| Formula | Space group | Functional | Remark | Result |
|---|---|---|---|---|
| Cu4MgNb | F-43m | PET-MAD-S 1.6 (machine-learned potential) | - | cell volume V 325.3 Å³; number of atoms in the cell 24 |
| As2Cs2In2O | C2/m | r2SCAN | - | cell volume V (14 atoms) 422.1 Å³ |
| As2MgSb2 | P41212 | r2SCAN | - | cell volume V 544.8 Å³; number of atoms in the cell 20 |
| CaNa2O4 | C2/c | r2SCAN | - | cell volume V (28 atoms) 354.5 Å³ |
| LiSb2Th | Pbcm | optB86b-vdW | - | cell volume V (16 atoms) 409.9 Å³; volume per atom 25.62 Å³ |
| C4Nb2TiW | R3m | r2SCAN | - | cell volume V (hexagonal axes, Z = 3) 257.7 Å³ |
| Ag3Ca2La | P4/mmm | r2SCAN | - | cell volume V (Z = 1) 155.7 Å³ |
| tetragonal SeTl | I4/mcm | r2SCAN | - | cell volume V (Z = 8) 470.4 Å³ |
| Pd5Pt2Ga3 | C2/m | r2SCAN | - | cell volume V (Z = 2) 294.8 Å³; volume per atom 14.74 Å³ |
| pyrochlore-type In2O7Si2 | - | r2SCAN+rVV10 | - | cell volume V (88 atoms) 834.1 Å³ |
| BiCdFSr | P4/nmm | PBEsol | - | cell volume V 190.5 Å³; number of formula units Z 2; volume per atom 23.81 Å³ |
| Al2CTe | I-42d | HSE06+D3 | - | cell volume V 286.2 Å³; number of formula units Z 4; volume per atom 17.89 Å³ |
| Co2CuNi3Pt | P-1 | MACE-MPA-0 (machine-learned potential) | - | cell volume V (Z = 2) 166.6 Å³ |
| AgCuF4 | P21/c | PET-MAD-S 1.6 (machine-learned potential) | - | cell volume V 155.6 Å³; number of atoms in the cell 12 |
| CdHgTe4Zn2 | Pm | PBEsol | - | cell volume V (8 atoms) 248.7 Å³; volume per atom 31.09 Å³ |
| BiH3O6Zn2 | P21/m | r2SCAN+rVV10 | - | cell volume V (24 atoms) 243.6 Å³; volume per atom 10.15 Å³ |
| hcp Fe | P63/mmc | PET-OMAD-S (machine-learned potential) | - | cell volume V (2 atoms) 19.63 Å³; volume per atom 9.813 Å³ |
| AlAs4N3Sb6 | R3m | PBEsol | - | cell volume V (hexagonal axes) 866.6 Å³; number of formula units Z 3 |
| NbSe4Zr | P2/m | r2SCAN+D3(BJ) | - | cell volume V (Z = 1) 140.9 Å³ |
| O3W | I-42d | HSE06 | - | cell volume V 534.4 Å³; number of formula units Z 8; volume per atom 16.70 Å³ |
| Ag3Ru | Cmmm | PET-OMat-S (machine-learned potential) | - | cell volume V (Z = 2) 133.9 Å³ |
| Cu2MgS4Sb | I-42m | PET-OMat-S (machine-learned potential) | - | cell volume V 347.0 Å³; number of atoms in the cell 16; volume per atom 21.69 Å³ |
| Fr4HgP2 | C2/m | PBEsol | doubtful: it relaxed to a cell whose proportions differ from the given one's by over 8% | cell volume V (Z = 2) 625.9 Å³; volume per atom 44.70 Å³ |
| Y3ScIr4 | P4/mmm | vdW-DF-cx | - | cell volume V 147.9 Å³; number of formula units Z 1 |
| RhCu2Al4 | R-3m | HSE06 | - | cell volume V (hexagonal axes, 21 atoms) 302.5 Å³ |
| HfNb3O8 | Imm2 | PBEsol | doubtful: the cell isn't fully relaxed | cell volume V 571.1 Å³; number of formula units Z 4 |
| MoAg2 | Cmcm | PET-OMat-S (machine-learned potential) | - | cell volume V 203.8 Å³; number of atoms in the cell 12 |
| C6Al2Cl10N2Te4 | P-1 | rVV10 | - | cell volume V 590.0 Å³; number of atoms in the cell 24 |
| NNa5Te | P4/mmm | r2SCAN | - | cell volume V 198.2 Å³; number of atoms in the cell 7 |
| AgPdSc | P63/mmc | r2SCAN | - | cell volume V (6 atoms) 106.1 Å³ |
| Ga2P4SnZn | P-42m | r2SCAN | - | cell volume V (8 atoms) 171.0 Å³ |
| Pd3Ta | Pmmn | r2SCAN | - | cell volume V (8 atoms) 121.7 Å³ |